Calculated properties

Compound; Symmetry; Method; Result
Pt6B; C2/c; r2SCAN meta-GGA; "reflectivity (450 nm) 59 %; reflectivity (550 nm) 68 %; reflectivity (633 nm) 71 %; reflectivity (650 nm) 72 %"
PuHfCl6; C2/m; r2SCAN+rVV10; Fermi-level density of states g(EF) in the presence of SOC 0.20 per eV per atom